First-principles data

r2SCAN meta-GGA predicts that monoclinic AuNa$_{5}$Cl$_{4}$ (C2/m) has a cell volume of 455.1 Å³ and a number of formula units Z of 2.
DFT (PBEsol) predicts that orthorhombic Ga$_{5}$Zr$_{3}$ (Pmmm) has a cell volume (Z = 1) of 140.6 Å³ and a volume per atom of 17.57 Å³.
PET-MAD-S 1.6 (machine-learned potential) gives InGa3PSb2As (Pmm2) a cell volume of 211.7 Å³ and a number of formula units Z of 1.
r2SCAN meta-GGA predicts that Hf5Ga (Cmmm) has a cell volume (12 atoms) of 248.9 Å³.
r2SCAN meta-GGA gives tetragonal Zr$_{2}$LuN$_{3}$ (I4/mmm) a cell volume of 148.4 Å³, a number of formula units Z of 2 and a volume per atom of 12.37 Å³.
r2SCAN+U gives hexagonal VO (P-6m2) a cell volume (Z = 8) of 161.0 Å³.
r2SCAN meta-GGA gives BaBe2B2N4 (Amm2) a cell volume (18 atoms) of 250.9 Å³.
DFT (PBE) gives LaBr2 (P63/mmc) a cell volume (6 atoms) of 234.1 Å³.
DFT (PBEsol) gives NiAs-type MgS a cell volume (Z = 2) of 69.88 Å³ and a volume per atom of 17.47 Å³.
MS1 predicts that tetragonal Pt$_{2}$ZrSi$_{2}$ (I4/mmm) has a cell volume (10 atoms) of 158.5 Å³.
r2SCAN+rVV10 predicts that orthorhombic AlAuTe$_{2}$ (Ibam) has a cell volume of 470.4 Å³ and a number of atoms in the cell of 16.
SG4 predicts that MgRhCu2 (I4/mmm) has a cell volume of 106.3 Å³ and a number of formula units Z of 2.
DFT (PBEsol) predicts that trigonal Sn$_{6}$Ge$_{5}$Si (P3m1) has a cell volume of 338.9 Å³ and a number of atoms in the cell of 12.
r2SCAN meta-GGA predicts that orthorhombic PdMg$_{2}$O$_{4}$ (Imma) has a cell volume of 305.2 Å³ and a number of formula units Z of 4.
rigid-ion Morse (force field) predicts that orthorhombic NiMg$_{3}$O$_{4}$ (Cmmm) has a cell volume of 151.1 Å³ and a number of atoms in the cell of 16.
r2SCAN meta-GGA predicts that tetragonal Al$_{2}$CuSc$_{3}$ (P4/mmm) has a cell volume of 111.6 Å³ and a number of atoms in the cell of 6.